DFT results

| formula | symmetry | method | total spin moment [μB per formula unit] |
|---|---|---|---|
| Eu2OCl3 | C2/m | DFT (r2SCAN) | 13.00 |
| Mn2F5 | Imma | r2SCAN+U | 0.00 |